Simulation summary

* LiMnHfSe4 (Imma): r2SCAN, harmonic ω_upper/ω_lower of the lowest phonon gap (r2SCAN, 1 if none) 1.22, E_ZPE (r2SCAN) 30.1 meV/atom, r2SCAN phonon entropy Sph(298 K) 254.8 J/(mol K)
* orthorhombic-II zirconium(IV) oxide (ZrO2): r2SCAN, harmonic ω_upper/ω_lower of the lowest phonon gap (r2SCAN, 1 if none) 1, E_ZPE (r2SCAN) 71.5 meV/atom, r2SCAN phonon entropy Sph(298 K) 49.8 J/(mol K) [measured: ZrO2 (baddeleyite, P21/c): standard entropy = 50.36 J/(mol K) (298.15 K)]
* tetragonal NaGaTe2 (No. 140): r2SCAN, harmonic ω_upper/ω_lower of the lowest phonon gap (r2SCAN, 1 if none) 1.06, E_ZPE (r2SCAN) 20.2 meV/atom, r2SCAN phonon entropy Sph(298 K) 180.8 J/(mol K)
* cubic CrBe3 (No. 221): r2SCAN, harmonic ω_upper/ω_lower of the lowest phonon gap (r2SCAN, 1 if none) 1.09, E_ZPE (r2SCAN) 88.2 meV/atom, r2SCAN phonon entropy Sph(298 K) 42.8 J/(mol K)